compound & symmetry & theory & result \\
\hline
LuMnSi2 & I41/amd & r²SCAN & unit-cell volume 513.9 Å³; number of atoms in the cell 32 \\
InB$_{3}$P$_{4}$ & Cm & OFR2 & unit cell volume (Z = 2) 234.4 Å³ \\